Computed values

crystal; symmetry; functional; remark; result
YAlN₂; P4/mmm; LAK; -; "volume of the conventional unit cell (Z = 1) 49.24 Å³; volume per atom 12.31 Å³"
GaAl₂As₃; Pmn2₁; SevenNet-0 (machine-learned potential); -; "unit cell volume (12 atoms) 283.1 Å³; volume per atom 23.60 Å³"
AlB₅N₆; R32; PBE+D3(BJ); -; "unit cell volume (hexagonal axes) 339.1 Å³; number of formula units Z 3"
Ba₂Hf₂P₃Br₃; P6̄m2; PET-OMat-S (machine-learned potential); -; "cell volume (Z = 1) 283.6 Å³; volume per atom 28.36 Å³"
Cs₄AgInH₈; Cmmm; GGA-PBE; -; "unit cell volume 772.4 Å³; number of atoms in the cell 28"
Ir₃Ag; P4/mmm; PET-OMAD-S (machine-learned potential); -; "volume of the unit cell 58.78 Å³; number of atoms in the cell 4; volume per atom 14.69 Å³"
Ta₅AlC₄; R3̄m; r²SCAN; -; unit-cell volume (hexagonal axes, 30 atoms) 376.2 Å³
Ca₂NdNbO₆; Pc; r²SCAN; -; volume of the unit cell (Z = 2) 268.2 Å³
Al₅N₂As₃; R3m; GGA-PBEsol; -; "cell volume V (hexagonal axes) 522.2 Å³; number of formula units Z 3"
KCaClBr₂; Cmcm; r²SCAN; -; "conventional cell volume 613.2 Å³; number of atoms in the cell 20; volume per atom 30.66 Å³"
SrNi₃Si₂; P6/mmm; revTPSS; -; "unit cell volume 86.99 Å³; number of atoms in the cell 6"
trirutile magnesium tantalate; -; GGA-PBEsol; -; "unit cell volume 205.8 Å³; number of formula units Z 2; volume per atom 11.43 Å³"
ZrTaGe₂; R3̄m; PET-OMat-S (machine-learned potential); -; volume of the unit cell (hexagonal axes, 12 atoms) 231.7 Å³
sphalerite-type cadmium telluride; -; PBE+D3(BJ); -; "unit cell volume (8 atoms) 281.2 Å³; volume per atom 35.15 Å³"
Mg₂Be₂TeSe₃; R3m; GGA-PBEsol; -; unit cell volume (hexagonal axes, 24 atoms) 545.8 Å³
W₂Ir₃Co₃; Amm2; LDA; doubtful; volume of the conventional unit cell (Z = 2) 202.9 Å³